Calculated properties

r2SCAN+rVV10 predicts that AgKBr$_6$ (P$\bar{1}$, no. 2) has a zz component of the K electric-field-gradient tensor in its principal axis system of -1.68 ×10²¹ V/m², a K-site field-gradient asymmetry parameter of 0.34, a magnitude of C$_Q$(K) of 2.45 MHz, a maximum potassium nuclear quadrupole resonance (NQR) frequency of 1.25 MHz, a zz component of the Ag electric-field-gradient tensor in its principal axis system of -15.2 ×10²¹ V/m² and an Ag-site field-gradient asymmetry parameter of 0.31.
HSE predicts that a phosphorus-for-germanium substitution next to a hydrogen interstitial (P$_{Ge}$–H$_{i}$) in hexagonal GeO$_2$ (remark: the host may rearrange around P_Ge–H_i(0)) has a pair binding energy (> 0 is attractive) for neutral pair from neutral constituents of 2.05 eV.
r²SCAN gives AlMnTi (Amm2, no. 38) a titanium 3d density of states at the Fermi energy per eV per titanium atom of 1.02, a manganese 3d density of states at the Fermi energy per eV per manganese atom of 0.61 and an aluminum 3p density of states at the Fermi energy per eV per aluminum atom of 0.20.
r²SCAN predicts that TaAlCa$_2$O$_6$ (P2$_1$/c, no. 14) has a dω/dP of the highest-frequency phonon of 5.0 cm-1/GPa, a Gruneisen parameter of the highest phonon mode of 1.13, a min. Grüneisen γ (modes ≥ 50 cm-1) of 0.76 and an elastic bulk modulus of 192 GPa.
HSE predicts that Gd7GaNbV7O32 (Cm) has a computed band-gap energy of 3.93 eV.
HSE predicts that SnAgY (P4/nmm, no. 129) has a computed band-gap energy of 0.00 eV.
r2SCAN+rVV10 gives ScYSe$_3$ (R3, no. 146) (for T = 300 K) a κ$_{lat}$ of 3.3 W/(m K), an isotope-pure lattice thermal conductivity (LTC) of 3.3 W/(m K), a κ$_{lat}$ (grain size 100 nm) of 2.0 W/(m K), a lattice contribution to the thermal diffusivity of 2.2 mm²/s, a constant-volume heat capacity of 1.48 MJ/(m³ K) and an anharmonic phonon linewidth as a percentage of phonon frequency (weighted by heat capacity) of 1.5.
r²SCAN gives AlAu$_4$Mg$_2$La (R$\bar{3}$m, no. 166) a real part of the dielectric constant at a wavelength of 633 nm of -11 and an imaginary permittivity ε″ at 633 nm of 19.
r2SCAN+rVV10 gives P3121 GeO2(10-10) on Cmc21 Si2N2O(010), fit 2 a work of interfacial separation of 2.68 J/m², a minimum atom–atom distance between film and substrate of 1.64 Å and an interfacial dipole of 0.731 eV.
PBEsol+SOC gives MnO (Cmc2$_1$, no. 36) (-3% (001) biaxial strain) a magnetic moment of 0.00 μB per atom.
r²SCAN gives V4SnSiC2 (P-6m2) an E$_{form}$ of -0.47 eV/atom.
r²SCAN predicts that Al$_{22}$Y$_3$La$_3$ (Cm, no. 8) has a plasma frequency of 3.43 eV, a Fermi-surface rms average of v$_F$ of 5.69 ×10⁵ m/s, a ρλ of 26.7 ×10⁻¹⁶ Ω m², a minimum plasma frequency of 3.30 eV, a largest principal plasma frequency of 3.50 eV and a ρ × λ (best axis) of 24.6 ×10⁻¹⁶ Ω m².
r2SCAN+rVV10 gives SnRbS$_3$ (P$\bar{1}$, no. 2) a conduction-band effective mass of 0.75 m_e.
r²SCAN predicts that YbPd (Pnma) has an Yb-projected spin moment magnitude from a calculation with spin-orbit coupling of 0.19 Bohr magnetons.
r²SCAN gives AlInZr$_4$N$_2$ (P$\bar{6}$m2, no. 187) a real part of the dielectric constant at a wavelength of 633 nm of 6.0 and an imaginary permittivity ε″ at 633 nm of 20.
r2SCAN+rVV10 gives Na(110)/MnP-type NiSi(011) a work of separation (WoS) of 1.53 J/m², an adhesion work (no more than twice the surface energy of the metal) of 0.53 J/m², a wetting angle of 0 deg and a metal–substrate distance of 1.83 Å.
r2SCAN with HSE06 band edges predicts that Sc3Si5 on Si(111), with segregated Be (remark: this method failed its lab check) has a barrier height Φ$_{Bn}$ of 0.26 eV and a barrier height Φ$_{Bp}$ of 0.86 eV.
r²SCAN gives Pd3Ag4 (Immm) an E$_{form}$ of -0.07 eV/atom.
r2SCAN+rVV10 predicts that Pd$_3$Pt$_2$Si$_4$ (P3m1, no. 156) has an E$_{form}$ of -0.37 eV/atom.
r2SCAN+D3(BJ)-ATM predicts that Zr4Ta4CuAu3 (I4mm) has an E$_{form}$ of -0.27 eV/atom.
r²SCAN gives Cu2OF2 (Fddd) a conduction-band effective mass of 14.00 m_e.
r²SCAN predicts that CsCl-type PdLi (Pm$\bar{3}$m, no. 221) (remark: without LO-TO splitting) has a highest optical phonon frequency at Γ of 377 1/cm.
r²SCAN predicts that HfCo$_2$Ge (Fm$\bar{3}$m, no. 225) has a magnetic polarization J of 0.43 T and a spin polarization at the Fermi level of 100 %.
r²SCAN gives Sc$_4$GeTe$_3$ (I4/mmm, no. 139) a ρλ product along the least favorable axis of 36.6 ×10⁻¹⁶ Ω m².